First-principles data

| crystal | symmetry | case | method | remark | result | experiment |
|---|---|---|---|---|---|---|
| LiVO2(IO3)2 | P21/c | - | r2SCAN | - | hole mass (along b) 5.3 m_e; hole mass (at 15° from a) 5.5 m_e; hole mass (at 15° from the normal to the ab plane) 13 m_e | - |
| trigonal CaLaCu2Ga2 | P-3m1, trigonal | - | r2SCAN | metallic, and in good metals electrons carry most of the heat | bulk over shear modulus 2.49; longitudinal sound speed 4.03 km/s; transverse sound speed 2.06 km/s; mean sound speed 2.31 km/s; Debye temperature 247 K; minimum lattice thermal conductivity 0.59 W/(m K) | - |
| Cs3Re2NCl10 | I4/mmm | - | r²SCAN+rVV10 | - | hole mass (in the ab plane) 33 m_e; hole mass (along c) 11 m_e | - |
| hexagonal ordered Ba0.5Sr0.5S | P63/mmc, hexagonal | - | r²SCAN+rVV10 | - | quadrupole coupling size (Sr) 4.29 MHz; highest NQR line (Sr) 0.715 MHz; field gradient Vzz (S) -0.35 ×10²¹ V/m²; field gradient's asymmetry (S) 0.00; quadrupole coupling size (S) 0.585 MHz; highest NQR line (S) 0.292 MHz | - |
| amorphous aluminum silicon oxynitride (Al0.5Si0.5O0.912N0.559) | - | - | r²SCAN with HSE06's shift | a learned potential made the glass | computed Tauc gap 5.010 eV; refractive index at 633 nm 1.776 | - |
| tetragonal BaSr2AlO4F | I4/mcm, tetragonal | point defect Ni_Al, at the allowed chemical potentials that minimize its formation energy | r²SCAN with HSE06 band edges | - | formation energy with Fermi level at valence band top (charge 0) 0.07 eV; formation energy with Fermi level at valence band top (charge -1) 2.77 eV; formation energy with Fermi level at valence band top (charge -2) 7.29 eV; formation energy with Fermi level at valence band top (charge -3) 12.84 eV | - |
| tetragonal V3Mn2Co | P4/mmm, tetragonal | - | r2SCAN | - | density 7.08 g/cm³ | - |
| orthorhombic Eu(TeO3)Br | Pnma, orthorhombic | - | r2SCAN | - | net moment 1.00 μB per atom | - |
| Ga2Te3 | Cc | temperature: 300 | r²SCAN+rVV10 | - | lattice thermal conductivity along c at 300 K by the Boltzmann equation in r2SCAN 3.88 W/(m K) | Ga2Te3 (F-43m): thermal conductivity = 1.3 W/(m K) |
| Hg2ZnF8 | P-1 | - | r²SCAN+rVV10 | - | energy above hull 35 meV/atom; cohesive energy 2.57 eV/atom; density 7.10 g/cm³; formation energy with spin-orbit coupling -1.642 eV/atom | - |
| trigonal VMnRu | P3m1, trigonal | - | r2SCAN | - | electrons per atom (filled shells, V 3d) 3.8; band centre from the Fermi level (filled shells, V 3d) -2.45 eV; electrons per atom (filled shells, Mn 3d) 5.7; band centre from the Fermi level (filled shells, Mn 3d) -2.75 eV; electrons per atom (filled shells, Ru 4d) 7.4; band centre from the Fermi level (filled shells, Ru 4d) -3.14 eV | - |
| CaMg2Bi2 | R-3m | - | HSE06+D3 | - | computed least direct gap 0.99 eV; density 5.79 g/cm³; energy above competing phases 104 meV/atom | CaMg2Bi2 (Al2CaSi2 type, P-3m1): density = 5.8 g/cm³ (direct density measurement) |
| orthorhombic C5H5BrClN | Pca21, orthorhombic | - | r²SCAN+rVV10 | - | electron density of states mass 4.8 m_e; effective density of conduction states at 300 K 2.6e+20 per cm³; distance to the next conduction band 0.00 eV; hole mass 6.9 m_e; hole density of states mass 9.3 m_e; effective density of valence states at 300 K 7.2e+20 per cm³ | - |
| Pd6InAs | P4/mmm | - | r2SCAN | - | interband ε2 (3 eV) 13; interband ε2 (5 eV) 5.9 | - |
| tetragonal MgPdIn4 | I4/mcm, tetragonal | - | r²SCAN with the coupling to phonons | - | Sommerfeld coefficient γ in r2SCAN, with any correction for spin-orbit coupling 7.68 mJ/(mol K²) | - |
| monoclinic KSn(C2O4)F | P21/c, monoclinic | - | r²SCAN+rVV10 | - | electrons per atom (filled shells, K 3p) 6.0; band centre from the valence band top (filled shells, K 3p) -11.82 eV; electrons per atom (filled shells, Sn 5s) 1.7; band centre from the valence band top (filled shells, Sn 5s) -3.52 eV; electrons per atom (filled shells, Sn 5p) 1.1; band centre from the valence band top (filled shells, Sn 5p) -3.39 eV | - |
| orthorhombic Rb2CoPd2S4 | Fmmm, orthorhombic | - | r²SCAN+SOC | - | orbital moments (spins along b, Co) 0.023 μB; orbital moments (spins along a, Co) 0.021 μB | - |
| h-BN | P63/mmc | C on B's site next to C on N's site | HSE06 | - | binding energy (positive if they attract) (Fermi level at the valence band's top) 0.94 eV; binding energy (positive if they attract) (Fermi level at mid-gap) 2.87 eV; binding energy (positive if they attract) (Fermi level at the conduction band's bottom) 1.00 eV; binding energy (positive if they attract) (between neutral defects) 4.06 eV | - |
| K2Dy4Cu4Se9 | C2/m | - | r2SCAN | - | electrons per atom (filled shells, K 3p) 6.0; band centre from the valence band top (filled shells, K 3p) -14.08 eV; electrons per atom (filled shells, Dy 5d) 1.9; electrons per atom (filled shells, Cu 3d) 9.8; band centre from the valence band top (filled shells, Cu 3d) -2.00 eV; electrons per atom (filled shells, Se 4p) 4.8 | - |
| Ba2Ga2SiO7 | P21 | - | r2SCAN | - | elastic constant (C46) -0.8 GPa | - |
| cubic Ba2InIrO6 | Fm-3m, cubic | - | r2SCAN | - | computed whole band gap of the insulating spin 1.26 eV | - |
| trigonal Te | - | at the r2SCAN+rVV10 geometry | G0W0 from r²SCAN | - | computed least direct gap 0.59 eV | band gap = 0.32 eV (298 K) |
| orthorhombic LiCuVO4 | Imma, orthorhombic | - | r²SCAN+U | - | Curie Weiss temperature 10 K | Curie-Weiss temperature = -30 K (orthorhombically distorted spinel, fit above 100 K) |
| orthorhombic WMoIrPt | Pmmm, orthorhombic | - | r2SCAN | metallic, and in good metals electrons carry most of the heat | electronic thermal conductivity by Wiedemann Franz at 300 K 52 W/(m K); bulk over shear modulus 1.74; longitudinal sound speed 5.61 km/s; transverse sound speed 3.20 km/s; mean sound speed 3.56 km/s; Debye temperature 430 K; minimum lattice thermal conductivity 1.1 W/(m K) | - |
| rhombohedral FrRb2Ag3P2 | R-3m, rhombohedral | - | PET-MAD-S 1.6 (machine-learned potential) | - | bulk modulus 24 GPa | - |
| Au4Zn5 | I4/mmm | - | r2SCAN | - | states at Fermi level with spin-orbit coupling 0.24 per eV per atom | - |
| Zr2N2O | I4/mmm | - | r2SCAN | doubtful: two programs disagree under PBEsol | mean linear thermal expansion coefficient at 300 K 0.752 10⁻⁶/K; mean Grüneisen parameter at 300 K 0.203 | - |
| monoclinic BiMnGeO5 | C2/c, monoclinic | - | r²SCAN+U | - | quadrupole coupling size (Mn) 11.8 MHz; highest NQR line (Mn) 3.32 MHz; field gradient Vzz (Ge) 2.22 ×10²¹ V/m²; field gradient's asymmetry (Ge) 0.66; quadrupole coupling size (Ge) 10.5 MHz; highest NQR line (Ge) 1.69 MHz | - |
| trigonal Co2AgCuAl6 | P3m1, trigonal | - | LDA | doubtful: it includes the strain energy of another functional's geometry | energy of formation -0.35 eV per atom | - |
| Cu2SiS3 | Fdd2 | at 300 K | r2SCAN | - | median free path (heat carriers) 130 nm; median speed (heat carriers) 2.8 km/s; median lifetime (heat carriers) 44 ps | - |
| InAl2Sb3 | C2 | (100) surface, 13.3 Å film | HSE12 | - | surface electron affinity 3.76 eV | - |
| monoclinic MgCd2BeTe4 | Pm, monoclinic | - | HSE06 | - | computed smallest direct gap 2.225 eV | - |